Simulation summary

Q: What does r²SCAN give for Y4SiSeS2 [No. 10]?
A: The reflectance (450 nm) is 26 %, the reflectance (550 nm) is 30 %, the reflectance (633 nm) is 28 % and the reflectance (650 nm) is 27 %.

Task: estimate the r2SCAN+rVV10 result for SrSnSb2 [No. 140].
Answer: states at Fermi level with spin-orbit coupling 0.17 per eV per atom

Q: What does r2SCAN+rVV10 give for TlBiBr4 [C2/c]?
A: The mean Bader basin volume (Tl) is 33.5 Å³, the mean Bader basin volume (Bi) is 22.1 Å³ and the mean Bader basin volume (Br) is 40.0 Å³.

Q: What does r2SCAN with HSE06 band edges give for Cl on O's site in Ba(NO3)Cl [Pnma] (site 8d at 0.07 0.55 0.35, in equilibrium with the phases into which the crystal would decompose) (remark: further charges may be stable)?
A: The formation energy with Fermi level in mid gap is 3.07 eV.

Task: estimate the PET-MAD-S 1.6 (machine-learned potential) result for ZnCdAs2P2 [P1].
Answer: highest zone-centre vibration of the computed cell 360.9 cm⁻¹ and energy of mixing from CdAsP and ZnAsP in the I212121 structure 1.447 meV/atom

Q: What does r²SCAN give for Y2O2(CO3) [C2/c]?
A: The volume is 12.1 Å³ per atom.

Q: What does r²SCAN give for TiCoZn [No. 63]?
A: The density of states within about 0.2 eV of the Fermi level is 0.535 states/eV per atom.

Q: What does HSE06 give for Na5TaS4Br2 [No. 38]?
A: The calculated least direct gap is 3.65 eV, the calculated band gap with spin-orbit coupling is 3.62 eV and the calculated least direct gap with spin-orbit coupling is 3.65 eV.